Calculated properties

Within HSE06 hybrid DFT, Hf2MoN3 (Immm) is found to have a unit cell volume of 132.9 Å³ and a number of formula units Z of 2.
RbSr₂Nb₃O₁₀ (P4/mmm) was studied in DFT (PBE), where its unit cell volume equals 242.1 Å³ and its number of atoms in the cell equals 16.
ScHfRh2 (Fm-3m) was studied in r2SCAN meta-GGA, where its unit cell volume (16 atoms) equals 270.6 Å³ and its volume per atom equals 16.91 Å³.
Within r2SCAN meta-GGA, PtPdSi₄ (R3̄m) is found to have a unit cell volume (hexagonal axes, 18 atoms) of 287.7 Å³.
TaPd2Ge3 (Pbam) was studied in r2SCAN meta-GGA, where its unit cell volume (24 atoms) equals 401.5 Å³.
Within DFT (PBEsol), Pb2CGe (R3m) is found to have a unit cell volume (hexagonal axes, Z = 6) of 592.1 Å³ and a volume per atom of 24.67 Å³.
NbMo2 (P-3m1) was studied in revPBE, where its unit cell volume equals 51.70 Å³ and its number of atoms in the cell equals 3.
Within DFT (PBEsol), InGaAsSb (Pmm2) is found to have a unit cell volume (4 atoms) of 113.2 Å³.
LaNi₂Zn (R3̄m) was studied in DFT (PBE), where its unit cell volume (hexagonal axes) equals 599.0 Å³, its number of formula units Z equals 9 and its volume per atom equals 16.64 Å³.
Within HSE06 hybrid DFT, BaYAgS₂Se (Cmcm) is found to have a unit cell volume (24 atoms) of 617.4 Å³ and a volume per atom of 25.73 Å³.
Within r2SCAN meta-GGA, Y2Rh9B6 (P6/mmm) is found to have a unit cell volume of 228.8 Å³ and a number of formula units Z of 1.
Within r2SCAN meta-GGA, La₃MnSi₅ (Imma) is found to have a unit cell volume (Z = 4) of 790.9 Å³.
Na₂MgSn (P6₃/mmc) was studied in optB86b-vdW, where its unit cell volume equals 219.2 Å³ and its number of formula units Z equals 2.
Within r2SCAN meta-GGA, Nb2ReN3 (P-62m) is found to have a unit cell volume of 135.1 Å³ and a number of formula units Z of 2.
Within vdW-DF-cx, Tb₄GaSbS₉ (Aea2) is found to have a unit cell volume (120 atoms) of 2564 Å³ and a volume per atom of 21.37 Å³.
Pt2CoNi3Cu2Ru8 (I4mm) was studied in SevenNet-l3i5 (machine-learned potential), where its unit cell volume (32 atoms) equals 424.0 Å³ and its volume per atom equals 13.25 Å³.
Within DFT (PBEsol), Fe₃Pd₄Ni (I4/mmm) is found to have a unit cell volume of 208.8 Å³ and a number of atoms in the cell of 16.
GeSi₂ (I4̄m2) was studied in DFT (PBEsol), where its unit cell volume (12 atoms) equals 251.9 Å³.
Within LAK, MgTaRh2 (Fm-3m) is found to have a unit cell volume of 252.6 Å³ and a number of atoms in the cell of 16.
Cs₆BiSbS₆ (R3m) was studied in DFT (PBEsol), where its unit cell volume (hexagonal axes, Z = 3) equals 1537 Å³.
antifluorite dipotassium selenide was studied in DFT (PBE), where its unit cell volume equals 464.6 Å³ and its number of atoms in the cell equals 12.
Ba₃Y (Fm3̄m) was studied in MS2, where its unit cell volume equals 825.6 Å³ and its number of atoms in the cell equals 16.
Pt₆Sn₅ (C2/c) was studied in r2SCAN meta-GGA, where its unit cell volume equals 868.1 Å³ and its number of atoms in the cell equals 44.
Ti₄VC₂N₃ (R3m) was studied in AM05, where its unit cell volume (hexagonal axes, Z = 3) equals 280.2 Å³ and its volume per atom equals 9.340 Å³.
KInMo₃O₈ (P6₃mc) was studied in r2SCAN meta-GGA, where its unit cell volume (26 atoms) equals 418.1 Å³ and its volume per atom equals 16.08 Å³.
Within r²SCAN+rVV10, TlSb (Pm-3m) is found to have a unit cell volume (Z = 1) of 56.56 Å³ and a volume per atom of 28.28 Å³.
Cs₃Hf₂Cl₉ (P6₃/mmc) was studied in r²SCAN+rVV10, where its unit cell volume (Z = 2) equals 827.4 Å³.
Cd5SSe3Te (R3m) was studied in Stillinger-Weber (force field), where its unit cell volume (hexagonal axes) equals 847.2 Å³ and its number of formula units Z equals 3.
Within r²SCAN+rVV10, KHf2SbS6 (C2/m) is found to have a unit cell volume of 553.6 Å³ and a number of atoms in the cell of 20.
MgYAu₂ (P6₃/mmc) was studied in WC, where its unit cell volume (Z = 2) equals 163.4 Å³.
PdMg2Zn (P4/mmm) was studied in DFT (PBEsol), where its unit cell volume (Z = 1) equals 64.38 Å³.
Within rVV10, ScCu₂ (I4/mmm) is found to have a unit cell volume of 92.28 Å³ and a number of formula units Z of 2.